Simulation summary

NaCu$_{3}$Sb$_{5}$ [P6/mmm, #191] by r2SCAN => mass density 6.33 g/cc, decomposition energy (negative if stable) 174 meV atom⁻¹, N(E$_{F}$) 0.45 per eV per atom
CsLuHf$_{2}$O$_{6}$ [P$\bar{1}$, #2] by r²SCAN+rVV10 => mass density 7.34 g/cc, decomposition energy (negative if stable) 42 meV atom⁻¹, cohesion energy 7.10 eV/atom
NbAsO$_{4}$ [C2/c, #15] by r2SCAN => mass density 4.86 g/cc, decomposition energy (negative if stable) 61 meV atom⁻¹, cohesion energy 5.60 eV/atom
D03 LaMg$_{3}$ by PBE => mass density 3.32 g/cc, decomposition energy (negative if stable) -27 meV atom⁻¹, cohesion energy 2.32 eV/atom, N(E$_{F}$) 0.54 per eV per atom
Ba$_{4}$Bi$_{2}$I [I$\bar{4}$2d, #122] by r2SCAN => mass density 5.97 g/cc, cohesion energy 3.30 eV/atom, N(E$_{F}$) 0.54 per eV per atom
Li$_{2}$Ca$_{2}$MgO$_{4}$ [R$\bar{3}$m, #166] by r2SCAN => mass density 3.08 g/cc, decomposition energy (negative if stable) 181 meV atom⁻¹, cohesion energy 4.84 eV/atom
Yb2Zn3Ge3 [C2/m] by r2SCAN => mass density 8.23 g/cc, decomposition energy (negative if stable) -33 meV atom⁻¹, cohesion energy 3.05 eV/atom, N(E$_{F}$) 0.55 per eV per atom
LaGaGe [I4$_{1}$md, #109] by r2SCAN => mass density 6.65 g/cc, cohesion energy 4.40 eV/atom, N(E$_{F}$) 0.31 per eV per atom